First-principles data

Task: estimate the HSE06 result for Ni replacing Al (Ni_Al) in a-Al42.86N14.29O42.86 (at.%) (mean across sites) (remark: this method failed its lab check in oxides; a learned potential made the glass).
Answer: effective correlation energy U for charge state -1 2.80 eV